Simulation summary

We ran r²SCAN on V6Mo5Ni (Immm, No. 71) and found that its abs. cross section per particle volume (small sphere in water, 400–700 nm) is 10 μm²/μm³ and its abs. cross section per particle volume (small sphere in water, 700–1350 nm) is 2.8 μm²/μm³. When HfTaSi (I4/mmm, No. 139) is calculated with r²SCAN, the abs. cross section per particle volume (small sphere in water, 400–700 nm) is 14 μm²/μm³ and the abs. cross section per particle volume (small sphere in water, 700–1350 nm) is 4.8 μm²/μm³. When InSb3 (Amm2) is calculated with r2SCAN+rVV10, the abs. cross section per particle volume (small sphere in water, 400–700 nm) is 8.7 μm²/μm³ and the abs. cross section per particle volume (small sphere in water, 700–1350 nm) is 2.7 μm²/μm³. We ran r²SCAN on NiSiAsP2 (Cm, No. 8) and found that its abs. cross section per particle volume (small sphere in water, 400–700 nm) is 9.7 μm²/μm³ and its abs. cross section per particle volume (small sphere in water, 700–1350 nm) is 6.6 μm²/μm³. When CaGeSi (C2/m) is calculated with r²SCAN, the abs. cross section per particle volume (small sphere in water, 400–700 nm) is 7.3 μm²/μm³ and the abs. cross section per particle volume (small sphere in water, 700–1350 nm) is 1.5 μm²/μm³. When TiAu4In (Pmmm) is calculated with r²SCAN, the abs. cross section per particle volume (small sphere in water, 400–700 nm) is 13 μm²/μm³ and the abs. cross section per particle volume (small sphere in water, 700–1350 nm) is 4.4 μm²/μm³. We ran r²SCAN on Sr2Ir3AgSn4 (P-4m2, No. 115) and found that its abs. cross section per particle volume (small sphere in water, 400–700 nm) is 28 μm²/μm³ and its abs. cross section per particle volume (small sphere in water, 700–1350 nm) is 5.5 μm²/μm³. When MnRh5S (P4/mmm) is calculated with r²SCAN, the abs. cross section per particle volume (small sphere in water, 400–700 nm) is 12 μm²/μm³ and the abs. cross section per particle volume (small sphere in water, 700–1350 nm) is 3.5 μm²/μm³. We ran r²SCAN on SmPdP (P63/mmc, No. 194) and found that its abs. cross section per particle volume (small sphere in water, 400–700 nm) is 16 μm²/μm³ and its abs. cross section per particle volume (small sphere in water, 700–1350 nm) is 3.2 μm²/μm³. We ran r²SCAN on Mg3Ag2Al7 (R-3m, No. 166) and found that its abs. cross section per particle volume (small sphere in water, 400–700 nm) is 6.6 μm²/μm³ and its abs. cross section per particle volume (small sphere in water, 700–1350 nm) is 2.3 μm²/μm³. When ScZrCoIr (F-43m) is calculated with r²SCAN, the abs. cross section per particle volume (small sphere in water, 400–700 nm) is 11 μm²/μm³ and the abs. cross section per particle volume (small sphere in water, 700–1350 nm) is 6.4 μm²/μm³. When Ca2Au2Zn3 (C2/m, No. 12) is calculated with r²SCAN, the abs. cross section per particle volume (small sphere in water, 400–700 nm) is 23 μm²/μm³ and the abs. cross section per particle volume (small sphere in water, 700–1350 nm) is 3.7 μm²/μm³. We ran r2SCAN+rVV10 on La2N (P-3m1) and found that its abs. cross section per particle volume (small sphere in water, 400–700 nm) is 28 μm²/μm³ and its abs. cross section per particle volume (small sphere in water, 700–1350 nm) is 8.5 μm²/μm³. We ran r²SCAN on Ca2CuAs2 (C2/m) and found that its abs. cross section per particle volume (small sphere in water, 400–700 nm) is 9.6 μm²/μm³ and its abs. cross section per particle volume (small sphere in water, 700–1350 nm) is 1.7 μm²/μm³. We ran r²SCAN on Co5In (Cmmm, No. 65) and found that its abs. cross section per particle volume (small sphere in water, 400–700 nm) is 20 μm²/μm³ and its abs. cross section per particle volume (small sphere in water, 700–1350 nm) is 4.4 μm²/μm³. When PtBe (Pm-3m, No. 221) is calculated with r²SCAN, the abs. cross section per particle volume (small sphere in water, 400–700 nm) is 19 μm²/μm³ and the abs. cross section per particle volume (small sphere in water, 700–1350 nm) is 6.1 μm²/μm³.